DFT results

RhIn0.233Ga0.767 in Pm-3m, random alloy
functional: r²SCAN
average nearest-neighbor distance d(Rh–In): 2.71 angstrom
average nearest-neighbor distance d(Rh–Ga): 2.63 angstrom

Ba$_2$Sn$_{0.889}$Zr$_{0.111}$O$_4$ in I4/mmm, statistically disordered mixed crystal
functional: r²SCAN
average nearest-neighbor distance d(Sn–O): 2.08 angstrom
average nearest-neighbor distance d(Zr–O): 2.10 angstrom

Ba2Mn0.25Zn0.75ReO6 in Fm-3m, random alloy
functional: r²SCAN+U
average nearest-neighbor distance d(Mn–O): 2.16 angstrom
average nearest-neighbor distance d(Zn–O): 2.13 angstrom

BiSbS$_3$ in Pnma, statistically disordered mixed crystal
functional: r²SCAN+rVV10
average nearest-neighbor distance d(Bi–S): 2.76 angstrom
average nearest-neighbor distance d(Sb–S): 2.65 angstrom

AgAlS$_{1.792}$Te$_{0.208}$ in I-42d, statistically disordered mixed crystal
functional: r²SCAN+rVV10
average nearest-neighbor distance d(Ag–Te): 2.76 angstrom
average nearest-neighbor distance d(Ag–S): 2.56 angstrom
average nearest-neighbor distance d(Al–Te): 2.57 angstrom
average nearest-neighbor distance d(Al–S): 2.26 angstrom

Cd0.875Mg0.125GeAs2 in I-42d, random alloy
functional: r²SCAN+rVV10
average nearest-neighbor distance d(Cd–As): 2.64 angstrom
average nearest-neighbor distance d(Mg–As): 2.60 angstrom

Ti$_{0.238}$Zr$_{0.762}$Te$_2$ in P-3m1, statistically disordered mixed crystal
functional: r²SCAN+rVV10
average nearest-neighbor distance d(Zr–Te): 2.90 angstrom
average nearest-neighbor distance d(Ti–Te): 2.80 angstrom

In$_{0.35}$Y$_{0.65}$TaO$_4$ in P2/c, statistically disordered mixed crystal
functional: r²SCAN
average nearest-neighbor distance d(Y–O): 2.28 angstrom
average nearest-neighbor distance d(In–O): 2.19 angstrom